Simulation summary

the scandium zirconium nitride Sc5ZrN4 in No. 12 was studied in r2SCAN meta-GGA, where its conventional cell volume (Z = 2) equals 282.6 Å³.